First-principles data

Within r2SCAN+rVV10, the SiSb₂Te₄ bilayer is found to have a normal stiffness of 34.0 GPa/nm, a shear stiffness of 10.4 GPa/nm and a gap between the layers' outermost nuclei of 3.01 Å.